[r2SCAN + spin-orbit coupling] Hf3Zr3FeGa2 in P-62m: orbital moments (spins along [210], Zr) = -0.001 μB, orbital moments (spins along [210], Fe) = 0.021 μB
[r2SCAN+rVV10] Ba2HTeF in I-4m2: formation energy = -2.33 eV/atom
[SCAN+rVV10] Ca2ScAg4Ge3 in P-4m2: density of states within about 0.2 eV of the Fermi level = 0.392 states/eV per atom
[r2SCAN+rVV10] Ra5IrBr5 in C2/m: calculated band gap = 0.00 eV